First-principles data

Task: estimate the TM result for neutral platinum on the calcium site in CuPt3Ca2 (#166) (24-atom cell).
Answer: average DOS within approximately ±0.4 eV of the Fermi level 0.467 states/eV per atom

Task: estimate the HSE06 result for NiCs2ICl6 (#139).
Answer: computed E_g 0.12 eV